Simulation summary

FeSeO [#14], biaxial ε_∥ = +2.4%, (100) plane; HSE06+BSE; optical gap (lowest bright exciton) 2.859 eV; n_BSE(589 nm) 3.324